Simulation summary

Crystal & Symmetry & Method & Result \\
\hline
orthorhombic AlBeNa$_3$Si$_2$O$_8$ & P2$_1$2$_1$2, No. 18 & r²SCAN & shear modulus 52 GPa; Young's modulus 128 GPa \\
Ga6AlAs4Te4 & F-43m & r2SCAN+rVV10 & shear modulus 18 GPa; Young's modulus 48 GPa \\
monoclinic calcium pyroniobate & P2$_1$, No. 4 & r²SCAN & shear modulus 68 GPa; Young's modulus 172 GPa \\
orthorhombic NiZr$_3$N & Cmcm, No. 63 & r²SCAN & shear modulus 84.6 GPa; Young's modulus 217 GPa; Poisson ratio 0.28; density 7.12 g/cm³; hydrostatic bulk modulus 164 GPa; universal anisotropy index 0.11 \\
triclinic LaCuFeO$_6$ & P1, No. 1 & r2SCAN+U & shear modulus 28.2 GPa; Young's modulus 74.8 GPa; Poisson ratio 0.33; density 4.72 g/cm³; hydrostatic bulk modulus 66.6 GPa; universal anisotropy index 0.97 \\
tetragonal Co$_2$YCaC$_2$ & P$\bar{4}$m2, No. 115 & r²SCAN & shear modulus 59 GPa; Young's modulus 149 GPa \\
triclinic Sb$_{16}$Se$_{21}$S$_3$ & P$\bar{1}$, No. 2 & r2SCAN+rVV10 & shear modulus 13.9 GPa; Young's modulus 35.3 GPa; Poisson ratio 0.27; density 5.58 g/cm³; hydrostatic bulk modulus 23.0 GPa; universal anisotropy index 1.9 \\
orthorhombic VCs$_2$F$_6$ & Cmcm, No. 63 & r2SCAN+U & shear modulus 13 GPa; Young's modulus 32 GPa \\
Y3InN3 & P4/mmm & r²SCAN & shear modulus 81 GPa; Young's modulus 193 GPa \\
tetragonal MgCu$_2$SiTe$_4$ & I$\bar{4}$2m, No. 121 & r2SCAN+rVV10 & shear modulus 22.5 GPa; Young's modulus 59.3 GPa; Poisson ratio 0.32; density 5.23 g/cm³; hydrostatic bulk modulus 55.0 GPa; universal anisotropy index 0.79 \\
tetragonal PdSc$_3$H$_4$ & P4/mmm, No. 123 & r²SCAN & shear modulus 54 GPa; Young's modulus 139 GPa \\
rhombohedral In$_3$Sc$_8$Ca$_3$S$_{16}$ & R$\bar{3}$m, No. 166 & r2SCAN+rVV10 & shear modulus 34 GPa; Young's modulus 85 GPa \\